With DFT (r2SCAN), we obtain for CrRhIr3 (Cm, monoclinic) a Cr 3d partial density of states at the Fermi level per eV per Cr atom of 0.74, a Rh 4d partial density of states at the Fermi level per eV per Rh atom of 0.77 and an Ir 5d partial density of states at the Fermi level per eV per Ir atom of 0.80. With r2SCAN+rVV10, we obtain for C4H10CaN2O5 (P-1, triclinic) a B_0 of 27 GPa.